According to r2SCAN + SOC, Bi2GeTe4 [R-3m] (remark: The undoped crystal's own electrons and holes change the coefficient by 10 μV/K or more up to 10¹⁹ per cm³ at 300 K, up to 10²⁰ at 600 K and up to 10²⁰ at 900 K, and the second set's often at heavier doping and lower temperature too. Those values hang on the gap, and on giving electrons and holes the same relaxation time. r2SCAN usually makes a gap too narrow. HSE06 gives these bands a gap of 0.07 eV) has a ni(300 K) of 1.2e+18 cm^-3, a ni(600 K) of 1.2e+19 cm^-3 and a ni(900 K) of 3.9e+19 cm^-3.
At the r2SCAN + SOC level, NaCl-type lanthanum phosphide (remark: The undoped crystal's own electrons and holes change the coefficient by 10 μV/K or more up to 10¹⁹ per cm³ at 300 K, up to 10²⁰ at 600 K and up to 10²⁰ at 900 K, and the second set's often at heavier doping and lower temperature too. Those values, of which some even have their sign reversed, hang on the gap, and on giving electrons and holes the same relaxation time. r2SCAN usually makes a gap too narrow. HSE06 gives these bands a gap of 0.07 eV) shows a ni(300 K) of 3.8e+18 cm^-3, a ni(600 K) of 2.1e+19 cm^-3 and a ni(900 K) of 5.4e+19 cm^-3.